Computed values

* GeIn2Se (I-42d), germanium vacancy defect: HSE06 hybrid DFT (remark: further charges may be stable) double donor level (2+/+) above E_v 0.48 eV, double donor level (2+/+) below E_c 0.01 eV, donor level (+/0) above E_v 0.49 eV, donor level (+/0) below E_c 0.00 eV
* melt-quenched amorphous TiO2-HfO2-Al2O3 (36.1 mol% HfO2 and 9.3 mol% Al2O3, balance TiO2): r2SCAN+rVV10 (remark: a learned potential made the glass) Born effective charge averaged over Al atoms 3.17 e, Born effective charge averaged over Hf atoms 5.26 e, Born effective charge averaged over O atoms -2.45 e, Born effective charge averaged over Ti atoms 4.86 e
* Mo2RuSe4 (P-1): r2SCAN meta-GGA average Bader volume per Ru atom 14.5 Å^3, average Bader volume per Mo atom 13.5 Å^3, average Bader volume per Se atom 27.7 Å^3
* SrAg2Al3 (P6/mmm): MS-PBEl atomic volume 20.4 Å³ per atom